Calculated properties

CsBO2 [R-3c] by r²SCAN => G-modulus 8.2 GPa, Young's modulus of elasticity 22.3 GPa, transverse contraction ratio 0.36, ρ 3.86 g/cm^3, hydrostatic bulk modulus 23.6 GPa, universal elastic anisotropy (AU) 0.73 [measured: CsBO2 (cubic): density = 3.7 g/cm³ (approximate)]
PdNi3Ti8 [P4/mmm] by r²SCAN => G-modulus 61.0 GPa, Young's modulus of elasticity 161 GPa, transverse contraction ratio 0.32, ρ 6.21 g/cm^3, hydrostatic bulk modulus 151 GPa, universal elastic anisotropy (AU) 0.83
Ca2MgAl3 [R-3m] by r²SCAN => G-modulus 40.1 GPa, Young's modulus of elasticity 95.4 GPa, transverse contraction ratio 0.19, ρ 2.27 g/cm^3, hydrostatic bulk modulus 51.4 GPa, universal elastic anisotropy (AU) 0.05
TaLi2NaSe4 [P-42m] by r2SCAN+rVV10 => G-modulus 3.5 GPa, Young's modulus of elasticity 9.5 GPa, transverse contraction ratio 0.34, ρ 3.27 g/cm^3, hydrostatic bulk modulus 9.8 GPa, universal elastic anisotropy (AU) 15
Ti2Ta2Nb3 [C2/m] by r²SCAN => G-modulus 25.1 GPa, Young's modulus of elasticity 71.4 GPa, transverse contraction ratio 0.42, ρ 9.84 g/cm^3, hydrostatic bulk modulus 157 GPa, universal elastic anisotropy (AU) 4.8
SnPtO4 [C2/m] by r²SCAN => G-modulus 44 GPa, Young's modulus of elasticity 116 GPa
TaMnCa2O6 [P-1] by r2SCAN+U => G-modulus 87.1 GPa, Young's modulus of elasticity 222 GPa, transverse contraction ratio 0.27, ρ 5.84 g/cm^3, hydrostatic bulk modulus 160 GPa, universal elastic anisotropy (AU) 0.24 [measured: CaMn0.5Ta0.5O3 (alloy, orthorhombic perovskite, Pnma): density = 5.811 g/cm³ (X-ray density)]
Ga2Y [P6/mmm] by GGA-PBEsol => G-modulus 60 GPa, Young's modulus of elasticity 144 GPa
La4MnOS6 [P63mc] by r²SCAN => G-modulus 29.7 GPa, Young's modulus of elasticity 78.6 GPa, transverse contraction ratio 0.32, ρ 5.06 g/cm^3, hydrostatic bulk modulus 73.2 GPa, universal elastic anisotropy (AU) 0.23
Fe4Sr4O11 [Cmmm] by r2SCAN+U => G-modulus 83.0 GPa, Young's modulus of elasticity 210 GPa, transverse contraction ratio 0.27, ρ 5.37 g/cm^3, hydrostatic bulk modulus 149 GPa, universal elastic anisotropy (AU) 0.19
Cd2Na14O9 [P-3] by r²SCAN => G-modulus 29.9 GPa, Young's modulus of elasticity 76.2 GPa, transverse contraction ratio 0.27, ρ 3.12 g/cm^3, hydrostatic bulk modulus 55.9 GPa, universal elastic anisotropy (AU) 0.08
Mo6Nb [R-3m] by r²SCAN => G-modulus 116 GPa, Young's modulus of elasticity 303 GPa, transverse contraction ratio 0.30, ρ 9.96 g/cm^3, hydrostatic bulk modulus 258 GPa, universal elastic anisotropy (AU) 0.34
YAgTeS [P21] by r2SCAN+rVV10 => G-modulus 27.3 GPa, Young's modulus of elasticity 71.1 GPa, transverse contraction ratio 0.30, ρ 5.85 g/cm^3, hydrostatic bulk modulus 59.9 GPa, universal elastic anisotropy (AU) 0.46
PtSr4O6 [R-3c] by r2SCAN+rVV10 => G-modulus 58 GPa, Young's modulus of elasticity 147 GPa
G-phase Co16Ta6Ge7 by r²SCAN => G-modulus 117 GPa, Young's modulus of elasticity 299 GPa
Ru5PdGa6 [Immm] by r²SCAN => G-modulus 102 GPa, Young's modulus of elasticity 264 GPa, transverse contraction ratio 0.30, ρ 10.5 g/cm^3, hydrostatic bulk modulus 216 GPa, universal elastic anisotropy (AU) 0.01